Simulation summary

[DFT (r2SCAN)] GaRuO4 [I41md]: largest altermagnetic band splitting = 0.68 eV, mean altermagnetic band splitting = 0.156 eV, stabilization energy of the best altermagnetic state over the best non-altermagnetic state = 18.6 meV per magnetic atom